First-principles data

When CoCu4In [F-43m, cubic] is calculated with SevenNet-0 (machine-learned potential), the unit-cell volume is 322.7 Å³ and the number of formula units Z is 4.